Calculated properties

ZrRh3Ge2 (P6_3/mmc) was studied in r2SCAN meta-GGA, where its volume-normalised absorption cross-section of a small spherical particle in water over 400–700 nm equals 9.8 μm²/μm³ and its volume-normalised absorption cross-section of a small spherical particle in water over 700–1350 nm equals 5.5 μm²/μm³.
TiIrCuIn (F-43m) was studied in PBEsol+DMFT, where its largest long-lived d-shell local moment in the paramagnetic state equals 0.183 μ_B, its max. d-shell μ_inst equals 1.579 μ_B and its quasiparticle mass renormalization equals 1.115.
Within DFT (PBEsol), CuAlSnS4 (I-4) (remark: doubtful) is found to have a static dielectric constant of 10.
Within HISS, ZrAg4 (I4/m) is found to have a density of electronic states g(E) within roughly 0.4 eV on either side of the Fermi level of 0.331 states/eV per atom.
Electron carriers in lithium niobite (R3m) was studied in r2SCAN+SOC, where its largest ratio of power factor to scattering time at 300 K equals 22 ×10¹⁰ W/(m K² s), its largest ratio of power factor to scattering time at 600 K equals 48 ×10¹⁰ W/(m K² s) and its largest ratio of power factor to scattering time at 900 K equals 70 ×10¹⁰ W/(m K² s).
Si–Sr–Al–O glass (29.8 at.% Si, 3.1 at.% Sr, 1.7 at.% Al and 65.3 at.% O) was studied in a learned potential, where its specific mass equals 2.427 g/cm³, its number density n equals 66.373 atoms/nm³ and its average cation CN equals 4.228.
CaFe2Si2N (I4/mmm) was studied in MACE-MPA-0 (machine-learned potential), where its lowest zone-center optical phonon frequency (negative if imaginary) equals 120.7 1/cm.
Within AM05, LaZr3Al8 (P3m1) is found to have a ΔEf of -0.5 eV per atom.
Within r2SCAN meta-GGA, Sr2RhAg (Amm2) is found to have an Im ε_inter at ħω = 0.5 eV of 47, an Im ε_inter at ħω = 0.75 eV of 41, an Im ε_inter at ħω = 1 eV of 29, an Im ε_inter at ħω = 1.25 eV of 20, an Im ε_inter at ħω = 1.5 eV of 20 and an Im ε_inter at ħω = 2 eV of 15.
Within HSE06 hybrid DFT, the (10-10) surface of PbPtF6 (R-3m) (ending in F over 2 F and PbPt, from the bulk band edges) is found to have a surface ionization energy of 9.6 eV.
ZrTi2N4 (Cmcm) was studied in GFN1-xTB (tight binding), where its average volume per atom equals 9 Å^3/atom.
The (001) surface of LuScRh8B8 (P-4m2) was studied in r2SCAN meta-GGA, where its molecular CH4 adsorption energy (DFT, r2SCAN) equals -0.40 eV.
Within r2SCAN meta-GGA, HfRhIrCu (Pmmm) is found to have a C44 of 126 GPa, a C55 of 128 GPa and a C66 of 116 GPa.
Within r2SCAN+U, LiVCl3 (C2/m) is found to have a net magnetic moment μ of 0.0 μB/atom.
U3ReO12 (Im-3m) (+2.25% biaxial strain in the (110) plane) was studied in TM, where its net magnetic moment μ equals 0.1 μB/atom.
Sc2AsSb (Imma) was studied in HSE06 hybrid DFT (remark: doubtful: it includes the strain energy of another functional's geometry), where its energy difference ΔE with respect to the R-3m ordered configuration equals 24.68 meV/atom.
Within r2SCAN meta-GGA, Sr2FeH6 (Fm-3m) is found to have a static dielectric constant of 10.
Within r2SCAN+rVV10, Au3VSe4 (P-43m) is found to have a bulk elastic modulus of 36 GPa.
YNb2Pd9 (I4/mmm) was studied in r2SCAN meta-GGA, where its Im ε_inter at ħω = 0.5 eV equals 22, its Im ε_inter at ħω = 0.75 eV equals 28, its Im ε_inter at ħω = 1 eV equals 21, its Im ε_inter at ħω = 1.25 eV equals 22, its Im ε_inter at ħω = 1.5 eV equals 28 and its Im ε_inter at ħω = 2 eV equals 28.
BiMg2O2(AsO4) (Cmcm) was studied in r2SCAN meta-GGA (remark: has imaginary modes), where its electronic dielectric constant equals 3.43, its RI equals 1.85, its optical anisotropy Δn equals 0.135, its below-gap reflectance equals 0.089, its optical polarizability equals 14.0 Å³ per formula unit and its largest ωLO among the polar modes equals 965 1/cm.
Within r2SCAN shifted to the HSE06 gap, BaTaF7 (P21/c) is found to have a direct absorption onset at α = 1 μm⁻¹ of 7.16 eV, a computed absorption onset relative to the band gap of 0.38 eV, a direct absorption onset at α = 10 μm⁻¹ of 8.63 eV, a linear absorption coefficient (direct transitions, 589 nm) of 0.00 per μm and a theoretical maximum power conversion efficiency of a 0.5 μm thick solar cell from direct absorption of 0.0 %.
Y2IrGe (P2_1/m) was studied in r2SCAN meta-GGA, where its ΔEf equals -0.9 eV per atom.
Within r2SCAN meta-GGA, Ca5PtGe2 (I4/mcm) is found to have a spectral position of the reflectivity minimum of 620 nm and a R_min at the reflectivity dip of 31 %.
Ir(SH)S (R3m) was studied in HSE06 hybrid DFT, where its computed smallest direct band-gap energy Eg,dir equals 2.61 eV, its computed band gap including spin-orbit coupling equals 2.46 eV and its computed minimum vertical band gap in the presence of SOC equals 2.54 eV.